First-principles data

With r2SCAN, we obtain for NiBeAs (F-43m, No. 216) a V/N of 12.6 A^3/atom.
With r²SCAN+rVV10, we obtain for IrAsSe (P2_13, No. 198) a V/N of 17.6 A^3/atom.
With r2SCAN, we obtain for BaSrCa3Te5 (Cm, No. 8) a V/N of 35.8 A^3/atom.
With r2SCAN, we obtain for PrPtBi (F-43m, No. 216) a V/N of 27.1 A^3/atom.
Calculations on C13H11CuNO4 (Cc, No. 9) with r²SCAN+rVV10 yield a V/N of 9.2 A^3/atom.
With r²SCAN+rVV10, we obtain for IrOsSbTeS2 (P21) (no spin) a V/N of 18.4 A^3/atom.
With r²SCAN+rVV10, we obtain for Sc2SbTe (R3m, No. 160) a V/N of 25.4 A^3/atom.
With r²SCAN+rVV10, we obtain for CsLi2BaBr5 (P4/mmm, No. 123) a V/N of 31.0 A^3/atom.